Computed values

| Formula | Space group | Theory | Remark | Result |
|---|---|---|---|---|
| hexagonal NaLuO2 (sodium lutetium oxide) | P63/mmc, No. 194 | optB86b-vdW | - | cell volume 106.5 Å³; number of formula units Z 2; volume per atom 13.31 Å³ |
| hcp Zn | - | PBE | - | conventional cell volume 30.62 Å³; number of atoms in the cell 2 |
| In2VAsSe6 | Imma | r2SCAN+rVV10 | - | unit cell volume 2026 Å³; number of formula units Z 8; volume per atom 25.33 Å³ |
| PrBO3 | Pnma | r2SCAN+rVV10 | - | cell volume 237.6 Å³; number of atoms in the cell 20 |
| ZnCd3S4 | P-43m | CHGNet 0.3.0 (machine-learned potential) | - | volume of the conventional unit cell 197.3 Å³; number of atoms in the cell 8 |
| monoclinic CuC4N3 | Cc, No. 9 | r2SCAN | - | volume of the conventional unit cell (32 atoms) 662.1 Å³ |
| CePt3B | P4mm | r2SCAN | - | volume of the conventional unit cell (Z = 1) 82.10 Å³ |
| InBP2 | P-4m2 | MACE-MPA-0 (machine-learned potential) | - | conventional cell volume 71.98 Å³; number of atoms in the cell 4; volume per atom 17.99 Å³ |
| Ba2Cu6P3 | P-62m | PBEsol | - | conventional cell volume 209.5 Å³; number of atoms in the cell 11 |
| rock-salt ScN | - | LDA | - | unit-cell volume 87.23 Å³; number of formula units Z 4 |
| PdGe4 | Ccce | MACE-MPA-0 (machine-learned potential) | doubtful: it relaxed to a cell whose proportions differ from the given one's by over 8% | volume of the unit cell (Z = 4) 365.9 Å³ |
| trigonal Zr-Ni-Au-Al compound ZrNiAuAl | P-3m1, No. 164 | r2SCAN | - | unit-cell volume (8 atoms) 132.0 Å³ |